Computed values

Compound & Space group & Case & Functional & Result \\
\hline
Hf$_{2}$ZrTiN$_{4}$ & C2/m, #12 & (010) facet, t$_{film}$ = 7.9 Å & DFT-PBEsol & density of states within about 0.2 eV of the Fermi level 0.561 states/eV per atom \\
Cr$_{3}$C$_{2}$ & P4/mbm, #127 & +1.5% equibiaxial strain in (110) & DFT (r2SCAN) & density of states within about 0.2 eV of the Fermi level 0.906 states/eV per atom; energy relative to the unstrained cell 6.459 meV/atom; mean in-plane stress, positive in tension 8.111 GPa \\
PtZn$_{7}$ & Fm-3m, #225 & - & WC & density of states within about 0.2 eV of the Fermi level 0.235 states/eV per atom \\
Ba$_{2}$Pd$_{3}$ & R-3m, #166 & - & DFT-PBEsol & density of states within about 0.2 eV of the Fermi level 0.158 states/eV per atom \\
Co$_{2}$Fe & C2/c, #15 & uniaxial ε_[010] = +2.4%, ε$_{⊥}$ = 0 & DFT (r2SCAN) & density of states within about 0.2 eV of the Fermi level 0.866 states/eV per atom; spin polarisation near the Fermi level -72.01 %; largest spin moment on one atom 2.845 μB \\
SrAu2AgAl2 & P-3m1 & - & r2SCAN+SOC & density of states within about 0.2 eV of the Fermi level 0.327 states/eV per atom \\
Sr$_{2}$AuAl & R3m, #160 & - & HISS+SOC & density of states within about 0.2 eV of the Fermi level 0.612 states/eV per atom; mean Fermi velocity 4.607 10⁵ m/s \\
TaC & Cmcm, #63 & - & hybrid DFT (HSE06) & density of states within about 0.2 eV of the Fermi level 0.213 states/eV per atom; mean Fermi velocity 8.938 10⁵ m/s \\
TiPd$_{3}$ & I4/mmm, #139 & - & DFT-PBEsol & density of states within about 0.2 eV of the Fermi level 0.546 states/eV per atom; mean Fermi velocity 3.442 10⁵ m/s \\
Rh2AuGe & Fm-3m & - & DFT-PBEsol & density of states within about 0.2 eV of the Fermi level 0.622 states/eV per atom; mean Fermi velocity 3.721 10⁵ m/s \\
Hf2ZrSe3Te3 & P3m1 & - & HSE03 & density of states within about 0.2 eV of the Fermi level 0.131 states/eV per atom \\
ScMn$_{2}$B$_{6}$ & Immm, #71 & - & LAK & density of states within about 0.2 eV of the Fermi level 0.298 states/eV per atom; spin polarisation near the Fermi level -19.25 %; largest spin moment on one atom 2.027 μB \\